Calculated properties

- Sr2Ge (100) (Pnma) contacted by TiGe2 (111) (Fddd): r2SCAN+rVV10 with HSE06 band edges (remark: this method failed a lab check: a barrier's change between two metals on one substrate) n-type Schottky barrier 0.62 eV, p-type Schottky barrier 0.16 eV